Computed values

Calculations on SnSi₃O₆ (R3) (R3 order with 50% unlike pairs) with vdW-DF-cx (remark: doubtful: it includes the strain energy of another functional's geometry) yield an energy relative to the R3 order with 46% unlike pairs of -231.2 meV/atom.